DFT results

| Crystal | Symmetry | Theory | Result |
|---|---|---|---|
| Ca2MnWO6 | R3 | r²SCAN+U | elastic constant C15 -4.6 GPa |
| Al₃Ni | Pmmm, #47 | DFT (r2SCAN) | electronic density of states near the Fermi level (within about 0.2 eV) 0.398 states/eV per atom; unscreened plasma energy averaged over polarisation directions 7.826 eV; directionally averaged resistivity–mean free path product 7.606 10⁻¹⁶ Ω m² |
| ordered Sr₀.₅Ca₀.₅NpO₄ | P2/c, #13 | DFT (r2SCAN) | enthalpy of formation -3.2 eV atom⁻¹ |
| Al₄AgMg | C2/m, #12 | DFT (r2SCAN) | ρλ figure of merit along the worst transport axis 9.77 ×10⁻¹⁶ Ω m² |
| Ag₃Pt₄ | Cm, #8 | DFT (r2SCAN) | g(E_F) 0.76 per eV per atom |
| ordered Mg₀.₇₅Zn₀.₂₅S₀.₅Se₀.₂₅Te₀.₂₅ | Pm, #6 | hybrid DFT (HSE06) | calculated bandgap energy 2.9 eV |
| NiCoB₂ | Amm2, #38 | DFT-PBEsol | lowest zone-center optical phonon frequency (negative if imaginary) 242.6 cm^-1; electron-phonon mass enhancement parameter λ 0.348; electron MFP at 300 K 6.001 nm |
| FrLi2H3 | Cmcm | DFT (r2SCAN) | enthalpy of formation -0.3 eV atom⁻¹ |